Calculated properties

| Formula | Space group | Theory | Result |
|---|---|---|---|
| TiTaMoRu | F-43m | r2SCAN | orbital-resolved DOS at E_F for Ti 3d (eV⁻¹ per Ti atom) 0.46; orbital-resolved DOS at E_F for Ta 5d (eV⁻¹ per Ta atom) 0.34; orbital-resolved DOS at E_F for Mo 4d (eV⁻¹ per Mo atom) 1.29; orbital-resolved DOS at E_F for Ru 4d (eV⁻¹ per Ru atom) 0.92 |
| HfTi2Ag3 | P4/mmm | HSE06 | average DOS within approximately ±0.2 eV of the Fermi level 0.974 states/eV per atom |